First-principles data

Calculations on orthorhombic La4Ti5O2S12 (#38) with r²SCAN yield a magnetization M of 0.09 Bohr magnetons per atom.
Calculations on 189Os Mössbauer spectroscopy of cubic Cs2OsCl6 (#225) with r2SCAN+rVV10 yield a δ(Os) relative to the ¹⁸⁹Ir source of 0.97 mm/s.
With PET-OMAD-S (machine-learned potential), we obtain for rhombohedral ordered Mg0.25Cd0.75S (#160) a lowest q = 0 optical phonon frequency ν_opt (minus sign if imaginary) of 33.19 cm⁻¹.
With r²SCAN, we obtain for orthorhombic Ti4Ru3Pt (#47) an unscreened Drude plasma frequency ħω_p of 3.95 eV, a minimum unscreened plasma energy over polarizations of 3.14 eV, a lowest plasmon energy of 11.14 eV, a solar absorptance of an opaque sample of 44 %, a visible light transmittance of a 10 nm film of 15 % and a width of the hyperbolic region of 0.00 eV.